DFT results

Task: estimate the r2SCAN result for Ni2IrGa3 in P4/mmm.
Answer: states at the Fermi level 0.35 per eV per atom

Q: What does r2SCAN give for ScMgRuPt in F-43m?
A: The states at the Fermi level is 0.48 per eV per atom.

Q: What does r2SCAN give for Y3AuIn2 in P4/mmm?
A: The states at the Fermi level is 0.54 per eV per atom.